| compound | symmetry | case | theory | remark | energy relative to the P1 order with 75% unlike pairs [meV/atom] |
|---|---|---|---|---|---|
| As5P3 | P1 | P1 atomic arrangement with 58% mixed pairs | DFT-LDA | doubtful: it includes the strain energy of another functional's geometry | -8.834 |